DFT results

orthorhombic C₆H₈CdN₁₀O₂ [Fdd2] was studied in r2SCAN + spin-orbit coupling, where its spin-orbit-induced spin splitting in the valence band equals 0.00 meV and its SOC-induced conduction-band spin splitting equals 0.00 meV. Within r2SCAN + spin-orbit coupling, monoclinic calcium copper phosphide (Ca₂CuP) [P2₁/m] is found to have a spin-orbit-induced spin splitting in the valence band of 0.00 meV, a valence-band spin-splitting constant of 0.00 eV Å, a SOC-induced conduction-band spin splitting of 0.00 meV and a SOC-induced spin-splitting parameter α (conduction band) of 0.00 eV Å. monoclinic cesium lanthanum actinium sulfide (Cs₃LaAc₂S₆) [C2/m] was studied in r2SCAN + spin-orbit coupling, where its spin-orbit-induced spin splitting in the valence band equals 0.00 meV, its valence-band spin-splitting constant equals 0.00 eV Å, its SOC-induced conduction-band spin splitting equals 0.00 meV and its SOC-induced spin-splitting parameter α (conduction band) equals 0.00 eV Å. cubic lithium scandium carbide (LiScC) [F4̄3m] was studied in r2SCAN + spin-orbit coupling, where its spin-orbit-induced spin splitting in the valence band equals 0.00 meV and its SOC-induced conduction-band spin splitting equals 0.00 meV. Within r2SCAN + spin-orbit coupling, rhombohedral potassium lead indium bromide (KPb₂InBr₆) [R3] is found to have a spin-orbit-induced spin splitting in the valence band of 0.00 meV, a valence-band spin-splitting constant of 0.06 eV Å, a SOC-induced conduction-band spin splitting of 250 meV and a SOC-induced spin-splitting parameter α (conduction band) of 1.6 eV Å. Within r2SCAN + spin-orbit coupling, K2TiP2 [Ibam] is found to have a spin-orbit-induced spin splitting in the valence band of 0.00 meV, a valence-band spin-splitting constant of 0.00 eV Å, a SOC-induced conduction-band spin splitting of 0.00 meV and a SOC-induced spin-splitting parameter α (conduction band) of 0.00 eV Å. Within r2SCAN + spin-orbit coupling, NaCa2IO6 [P21/c] is found to have a spin-orbit-induced spin splitting in the valence band of 0.00 meV, a valence-band spin-splitting constant of 0.00 eV Å, a SOC-induced conduction-band spin splitting of 0.00 meV and a SOC-induced spin-splitting parameter α (conduction band) of 0.00 eV Å. orthorhombic calcium tin selenide (Ca₃SnSe₄) [Cmmm] was studied in r2SCAN + spin-orbit coupling, where its spin-orbit-induced spin splitting in the valence band equals 0.00 meV, its valence-band spin-splitting constant equals 0.00 eV Å, its SOC-induced conduction-band spin splitting equals 0.00 meV and its SOC-induced spin-splitting parameter α (conduction band) equals 0.00 eV Å. Within r2SCAN + spin-orbit coupling, triclinic C₁₀H₁₂MnO₄P [P1̄] is found to have a spin-orbit-induced spin splitting in the valence band of 0.00 meV, a valence-band spin-splitting constant of 0.00 eV Å, a SOC-induced conduction-band spin splitting of 0.00 meV and a SOC-induced spin-splitting parameter α (conduction band) of 0.00 eV Å. Rb2CaBe2Se4 [C2/m] was studied in r2SCAN + spin-orbit coupling, where its spin-orbit-induced spin splitting in the valence band equals 0.00 meV, its valence-band spin-splitting constant equals 0.00 eV Å, its SOC-induced conduction-band spin splitting equals 0.00 meV and its SOC-induced spin-splitting parameter α (conduction band) equals 0.00 eV Å. cubic BaO (barium oxide) [Pm3̄n] was studied in r2SCAN + spin-orbit coupling, where its spin-orbit-induced spin splitting in the valence band equals 0.00 meV, its valence-band spin-splitting constant equals 0.00 eV Å, its SOC-induced conduction-band spin splitting equals 0.00 meV and its SOC-induced spin-splitting parameter α (conduction band) equals 0.00 eV Å. rhombohedral copper scandium sulfide (CuScS₂) [R3m] was studied in r2SCAN + spin-orbit coupling, where its spin-orbit-induced spin splitting in the valence band equals 1 meV and its SOC-induced conduction-band spin splitting equals 0.00 meV. Within r2SCAN + spin-orbit coupling, KLi4AlO4 [P21/c] is found to have a spin-orbit-induced spin splitting in the valence band of 0.00 meV, a valence-band spin-splitting constant of 0.00 eV Å, a SOC-induced conduction-band spin splitting of 0.00 meV and a SOC-induced spin-splitting parameter α (conduction band) of 0.00 eV Å. Within r2SCAN + spin-orbit coupling, orthorhombic thallium zinc rhodium fluoride (TlZnRhF₆) [Imma] is found to have a spin-orbit-induced spin splitting in the valence band of 0.00 meV, a valence-band spin-splitting constant of 0.00 eV Å, a SOC-induced conduction-band spin splitting of 0.00 meV and a SOC-induced spin-splitting parameter α (conduction band) of 0.00 eV Å. K2SrSnCl6 [R3] was studied in r2SCAN + spin-orbit coupling, where its spin-orbit-induced spin splitting in the valence band equals 0.00 meV, its SOC-induced conduction-band spin splitting equals 28 meV and its SOC-induced spin-splitting parameter α (conduction band) equals 0.27 eV Å. monoclinic C₇H₃BaNO₄ [C2/c] was studied in r2SCAN + spin-orbit coupling, where its spin-orbit-induced spin splitting in the valence band equals 0.00 meV, its valence-band spin-splitting constant equals 0.00 eV Å, its SOC-induced conduction-band spin splitting equals 0.00 meV and its SOC-induced spin-splitting parameter α (conduction band) equals 0.00 eV Å. rhombohedral sodium lithium iridium chloride (Na₂LiIrCl₆) [R3] was studied in r2SCAN + spin-orbit coupling, where its spin-orbit-induced spin splitting in the valence band equals 9 meV and its SOC-induced conduction-band spin splitting equals 6 meV. triclinic indium tin sulfide (In₆Sn₈S₁₉) [P1] was studied in r2SCAN + spin-orbit coupling, where its spin-orbit-induced spin splitting in the valence band equals 1 meV and its SOC-induced conduction-band spin splitting equals 6 meV. Within r2SCAN + spin-orbit coupling, Ag8SiS6 [Pmn21] is found to have a spin-orbit-induced spin splitting in the valence band of 74 meV and a SOC-induced conduction-band spin splitting of 0.00 meV. Within r2SCAN + spin-orbit coupling, monoclinic Bi(NO₃)₃ [P2₁/c] is found to have a spin-orbit-induced spin splitting in the valence band of 0.00 meV, a valence-band spin-splitting constant of 0.00 eV Å, a SOC-induced conduction-band spin splitting of 0.00 meV and a SOC-induced spin-splitting parameter α (conduction band) of 0.00 eV Å. Within r2SCAN + spin-orbit coupling, bixbyite-type aluminum oxide is found to have a spin-orbit-induced spin splitting in the valence band of 0.00 meV, a valence-band spin-splitting constant of 0.00 eV Å, a SOC-induced conduction-band spin splitting of 0.00 meV and a SOC-induced spin-splitting parameter α (conduction band) of 0.00 eV Å. MgZnTe2 [R3m] was studied in r2SCAN + spin-orbit coupling, where its spin-orbit-induced spin splitting in the valence band equals 0.00 meV, its SOC-induced conduction-band spin splitting equals 0.00 meV and its SOC-induced spin-splitting parameter α (conduction band) equals 0.16 eV Å. Within r2SCAN + spin-orbit coupling, tetragonal lithium magnesium scandium oxide (LiMg₆ScO₈) [P4/mmm] is found to have a spin-orbit-induced spin splitting in the valence band of 0.00 meV, a valence-band spin-splitting constant of 0.00 eV Å, a SOC-induced conduction-band spin splitting of 0.00 meV and a SOC-induced spin-splitting parameter α (conduction band) of 0.00 eV Å. Within r2SCAN + spin-orbit coupling, cubic ruthenium tetroxide is found to have a spin-orbit-induced spin splitting in the valence band of 0.00 meV and a SOC-induced conduction-band spin splitting of 0.00 meV.